{"compound": "Mg2SiO4", "space_group": "Cmc21", "method": "r²SCAN", "remark": "signs depend on the cell's orientation", "piezoelectric strain constant d15 [pC/N]": 8.2, "piezoelectric strain constant d24 [pC/N]": 3.6, "piezoelectric strain constant d31 [pC/N]": 1.3, "piezoelectric strain constant d32 [pC/N]": 5.7, "piezoelectric strain constant d33 [pC/N]": -2.5}
{"compound": "ZnCd2Se3", "space_group": "Imm2", "method": "r2SCAN+rVV10 and r2SCAN", "remark": "signs depend on the cell's orientation", "piezoelectric strain constant d15 [pC/N]": 6.9, "piezoelectric strain constant d24 [pC/N]": -7.0, "piezoelectric strain constant d31 [pC/N]": 2.8, "piezoelectric strain constant d32 [pC/N]": -3.3, "piezoelectric strain constant d33 [pC/N]": 0.8}
{"compound": "V9S8", "space_group": "P1", "method": "r2SCAN+U and HSE06", "remark": "signs depend on the cell's orientation", "piezoelectric strain constant d11 [pC/N]": 3.8, "piezoelectric strain constant d12 [pC/N]": -2.1, "piezoelectric strain constant d13 [pC/N]": -1.1, "piezoelectric strain constant d14 [pC/N]": 12.5, "piezoelectric strain constant d15 [pC/N]": -13.1, "piezoelectric strain constant d16 [pC/N]": -6.1}
{"compound": "ordered Mg0.5Zn0.5Te", "space_group": "Pmn2_1", "method": "r2SCAN+rVV10 and r2SCAN", "remark": "signs depend on the cell's orientation", "piezoelectric strain constant d15 [pC/N]": -2.5, "piezoelectric strain constant d24 [pC/N]": 2.3, "piezoelectric strain constant d31 [pC/N]": -0.5, "piezoelectric strain constant d32 [pC/N]": 1.3, "piezoelectric strain constant d33 [pC/N]": -0.9}
{"compound": "YBaSi4N7", "space_group": "P6_3mc", "method": "r²SCAN", "remark": "signs depend on the cell's orientation", "piezoelectric strain constant d15 [pC/N]": -1.3, "piezoelectric strain constant d31 [pC/N]": -0.7, "piezoelectric strain constant d33 [pC/N]": 0.8}
{"compound": "CdMg2O3", "space_group": "Cc", "method": "r²SCAN", "remark": "signs depend on the cell's orientation", "piezoelectric strain constant d31 [pC/N]": 3.3, "piezoelectric strain constant d32 [pC/N]": 3.6, "piezoelectric strain constant d33 [pC/N]": -7.4, "piezoelectric strain constant d35 [pC/N]": -1.2}
{"compound": "Ca11Mn2N10", "space_group": "Cm", "method": "r2SCAN and HSE06", "remark": "signs depend on the cell's orientation", "piezoelectric strain constant d11 [pC/N]": 5.2, "piezoelectric strain constant d12 [pC/N]": 5.6, "piezoelectric strain constant d13 [pC/N]": -2.1, "piezoelectric strain constant d15 [pC/N]": 11.1, "piezoelectric strain constant d24 [pC/N]": 66.3, "piezoelectric strain constant d26 [pC/N]": 50.8}
{"compound": "AlHg2AgS4", "space_group": "I-42m", "method": "r²SCAN", "remark": "signs depend on the cell's orientation", "piezoelectric strain constant d14 [pC/N]": -34.0, "piezoelectric strain constant d36 [pC/N]": -13.9}
{"compound": "Ag2Al2TeSe3", "space_group": "C2", "method": "r2SCAN+rVV10 and r2SCAN", "remark": "signs depend on the cell's orientation", "piezoelectric strain constant d34 [pC/N]": -8.1, "piezoelectric strain constant d36 [pC/N]": -8.6}
{"compound": "Li2CaGeO4", "space_group": "I-42m", "method": "r²SCAN", "remark": "signs depend on the cell's orientation", "piezoelectric strain constant d14 [pC/N]": -9.7, "piezoelectric strain constant d36 [pC/N]": -39.9}
{"compound": "zinc-blende MnSe", "method": "r2SCAN and HSE06", "remark": "signs depend on the cell's orientation", "piezoelectric strain constant d14 [pC/N]": 4.0}
{"compound": "NbTiBiO6", "space_group": "P1", "method": "r²SCAN", "remark": "signs depend on the cell's orientation", "piezoelectric strain constant d21 [pC/N]": -2.3, "piezoelectric strain constant d22 [pC/N]": 7.5, "piezoelectric strain constant d23 [pC/N]": 0.7, "piezoelectric strain constant d24 [pC/N]": -8.2, "piezoelectric strain constant d25 [pC/N]": 0.4, "piezoelectric strain constant d26 [pC/N]": -0.2}
{"compound": "ordered GeTe0.5Se0.5", "space_group": "R3m", "method": "r2SCAN+rVV10 and r2SCAN", "remark": "signs depend on the cell's orientation", "piezoelectric strain constant d15 [pC/N]": 40.6, "piezoelectric strain constant d22 [pC/N]": -23.5, "piezoelectric strain constant d31 [pC/N]": -9.5, "piezoelectric strain constant d33 [pC/N]": 44.7}
{"compound": "V2NbO6", "space_group": "P1", "method": "r2SCAN+U and HSE06", "remark": "signs depend on the cell's orientation", "piezoelectric strain constant d11 [pC/N]": -10.8, "piezoelectric strain constant d12 [pC/N]": 0.9, "piezoelectric strain constant d13 [pC/N]": 1.6, "piezoelectric strain constant d14 [pC/N]": -2.2, "piezoelectric strain constant d15 [pC/N]": -2.9, "piezoelectric strain constant d16 [pC/N]": -2.8}
{"compound": "PdNa2S2", "space_group": "Cmc2_1", "method": "r²SCAN", "remark": "signs depend on the cell's orientation", "piezoelectric strain constant d15 [pC/N]": -11.5, "piezoelectric strain constant d24 [pC/N]": -4.0, "piezoelectric strain constant d31 [pC/N]": 0.3, "piezoelectric strain constant d32 [pC/N]": 2.9, "piezoelectric strain constant d33 [pC/N]": -3.1}
{"compound": "BaSrSi4O4N4", "space_group": "P1", "method": "r²SCAN", "remark": "signs depend on the cell's orientation", "piezoelectric strain constant d31 [pC/N]": 1.2, "piezoelectric strain constant d32 [pC/N]": -1.1, "piezoelectric strain constant d33 [pC/N]": -2.5, "piezoelectric strain constant d34 [pC/N]": -2.5, "piezoelectric strain constant d35 [pC/N]": 9.5, "piezoelectric strain constant d36 [pC/N]": -1.9}